First-principles data

LiCuUTe3 (space group P21/m) was studied in r2SCAN+rVV10, where its formation energy equals -0.8 eV per atom.

Within r²SCAN, Co11Ni4 (space group P42/mnm) is found to have a formation energy of 0.1 eV per atom.

BaSr3S4 (space group P4/mmm) was studied in PBEsol, where its formation energy equals -2.2 eV per atom.

PdPuS2 (space group P21/c) was studied in r²SCAN, where its formation energy equals -1.4 eV per atom.